Calculated properties

Calculations on Tl2Fe(SeO3)2 in C2/m with r²SCAN+U+rVV10 yield an electron effective mass along the b axis of 0.42 m0, an electron effective mass m<sub>e</sub>* at 9° from a of 0.77 m0 and a m<sub>e</sub>* (9° from c*) of 1.7 m0.
Calculations on Ca<sub>4</sub>S<sub>5</sub>Se in Cm (using the Ba<sub>4</sub>SeS<sub>5</sub> cell parameters) with HSE06+BSE (remark: doubtful: a control may not isolate what it is meant to, or may not be quite as described) yield an E<sub>B</sub> of the lowest-lying direct exciton of 0.521 eV and a spectral position of the lowest-energy bright exciton of 2.317 eV.